Computed values

r2SCAN with the gap of HSE06, with independent particles predicts that β′-MoO₃ (space group P2₁/c) has an extinction coefficient k of the film at 633 nm of 0.00 and an index of refraction of the film at 633 nm of 2.49.